crystal; space group; theory; remark; result
wurtzite ZnS; P63mc; HSEsol; -; "cell volume 77.28 Å³; number of formula units Z 2"
Li7Nb8O24; P1, triclinic; r2SCAN meta-GGA; -; conventional cell volume (Z = 1) 426.7 Å³
NaLaSb2; P4/nmm, tetragonal; r2SCAN+rVV10; -; "cell volume V 234.0 Å³; number of formula units Z 2"
CdAl4As4S; R3m, rhombohedral; r2SCAN meta-GGA; -; "unit cell volume (hexagonal axes) 697.2 Å³; number of atoms in the cell 30"
LaIrSe2S; Pnma; r2SCAN+rVV10; -; "volume of the unit cell 422.6 Å³; number of formula units Z 4"
Mg2Cd4Se2S3Te; Cm, monoclinic; r2SCAN meta-GGA; -; "volume of the unit cell 653.3 Å³; number of atoms in the cell 24"
Ag2Cl13; P-1, triclinic; r2SCAN+rVV10; -; "unit cell volume 393.8 Å³; number of atoms in the cell 15"
Cu3Au-type Pt3Sn; -; r2SCAN meta-GGA; -; "cell volume V 65.43 Å³; number of formula units Z 1"
Ruddlesden–Popper Cs2SnI2Cl2; I4/mmm; r2SCAN+rVV10; -; "volume of the unit cell 580.3 Å³; number of formula units Z 2; volume per atom 41.45 Å³"
NiAuSnBi; P3m1, trigonal; MACE-MPA-0 (machine-learned potential); -; "unit-cell volume (4 atoms) 87.18 Å³; volume per atom 21.80 Å³"
NiGaGe; F-43m, cubic; r2SCAN meta-GGA; -; "unit-cell volume 177.8 Å³; number of formula units Z 4; volume per atom 14.82 Å³"
IrTeF; P3m1, trigonal; DFT-LDA; doubtful: it relaxed to a cell whose proportions differ from the given one's by over 8%; "cell volume V 51.75 Å³; number of formula units Z 1"